| crystal | symmetry | case | theory | result |
|---|---|---|---|---|
| Ag5BiS6 | C2/m | - | DFT-r2SCAN | dip position in the reflection spectrum 490 nm; dip reflectivity R_dip 25 % |
| Y4SnPSe2 | P2/m | - | r²SCAN+rVV10 | absorptive part of the interband relative permittivity at 3 eV 8.6; absorptive part of the interband relative permittivity at 5 eV 7.2 |
| Pd3NiTl2Se6 | P-3m1, No. 164 | - | DFT-r2SCAN | E_above_hull 0.0 meV/atom; cohesive energy 3.48 eV atom⁻¹; D_calc 7.65 g/cm3; formation energy with SOC -0.436 eV atom⁻¹ |
| Ba3P6O6N8 | P-3, No. 147 | electron carriers | r²SCAN with spin–orbit coupling | max. power factor/τ (T = 300 K) 15 ×10¹⁰ W/(m K² s); max. power factor/τ (T = 600 K) 22 ×10¹⁰ W/(m K² s); max. power factor/τ (T = 900 K) 24 ×10¹⁰ W/(m K² s) |